According to r²SCAN+rVV10 and r²SCAN, GeNF (space group Cmc21, orthorhombic) has a frequency of the most intense IR-active phonon of 785 1/cm, an intensity of the strongest IR band of 709 km/mol, a sum of IR intensities of 1825 km/mol and a highest longitudinal-optic (LO) polar mode frequency of 944 1/cm. According to r²SCAN, GaSr2SbO6 (space group I4/m, tetragonal) has a frequency of the most intense IR-active phonon of 656 1/cm, an intensity of the strongest IR band of 1779 km/mol, a sum of IR intensities of 7584 km/mol and a highest longitudinal-optic (LO) polar mode frequency of 754 1/cm. According to PBEsol+U, VMgO3 (space group Cmcm, orthorhombic) has a frequency of the most intense IR-active phonon of 524 1/cm, an intensity of the strongest IR band of 1183 km/mol, a sum of IR intensities of 3364 km/mol and a highest longitudinal-optic (LO) polar mode frequency of 1062 1/cm. At the r²SCAN level, BeNa2SiO4 (space group P21/c, monoclinic) shows a frequency of the most intense IR-active phonon of 947 1/cm, an intensity of the strongest IR band of 977 km/mol, a sum of IR intensities of 4632 km/mol and a highest longitudinal-optic (LO) polar mode frequency of 1090 1/cm. At the r²SCAN level, strontium tungstate (space group P4/nbm, tetragonal) shows a frequency of the most intense IR-active phonon of 772 1/cm, an intensity of the strongest IR band of 1844 km/mol, a sum of IR intensities of 3724 km/mol and a highest longitudinal-optic (LO) polar mode frequency of 900 1/cm. According to r²SCAN, WNa4O5 (space group P-1, triclinic) has a frequency of the most intense IR-active phonon of 562 1/cm, an intensity of the strongest IR band of 954 km/mol, a sum of IR intensities of 5672 km/mol and a highest longitudinal-optic (LO) polar mode frequency of 796 1/cm. At the r²SCAN+rVV10 and r²SCAN level, Ag2GeTeS2 (space group Imm2, orthorhombic) shows a frequency of the most intense IR-active phonon of 399 1/cm, an intensity of the strongest IR band of 380 km/mol, a sum of IR intensities of 1228 km/mol and a highest longitudinal-optic (LO) polar mode frequency of 419 1/cm. At the r²SCAN+rVV10 and r²SCAN level, tin(IV) sulfide (space group R-3m, rhombohedral) shows a frequency of the most intense IR-active phonon of 209 1/cm, an intensity of the strongest IR band of 1111 km/mol, a sum of IR intensities of 1184 km/mol and a highest longitudinal-optic (LO) polar mode frequency of 359 1/cm. According to r²SCAN+U and HSE06, melilite-type MnBa2Si2O7 has a frequency of the most intense IR-active phonon of 888 1/cm, an intensity of the strongest IR band of 1551 km/mol, a sum of IR intensities of 7304 km/mol and a highest longitudinal-optic (LO) polar mode frequency of 1049 1/cm. According to r²SCAN+rVV10 and r²SCAN, SnHgTl2Se4 (space group I-42m, tetragonal) has a frequency of the most intense IR-active phonon of 140 1/cm, an intensity of the strongest IR band of 421 km/mol, a sum of IR intensities of 1495 km/mol and a highest longitudinal-optic (LO) polar mode frequency of 248 1/cm. At the r²SCAN+U and HSE06 level, U3NiO10 (space group P-1, triclinic) shows a frequency of the most intense IR-active phonon of 721 1/cm, an intensity of the strongest IR band of 2811 km/mol, a sum of IR intensities of 15549 km/mol and a highest longitudinal-optic (LO) polar mode frequency of 925 1/cm. At the r²SCAN level, HfCa2O4 (space group Pbam, orthorhombic) shows a frequency of the most intense IR-active phonon of 290 1/cm, an intensity of the strongest IR band of 1813 km/mol, a sum of IR intensities of 5645 km/mol and a highest longitudinal-optic (LO) polar mode frequency of 644 1/cm.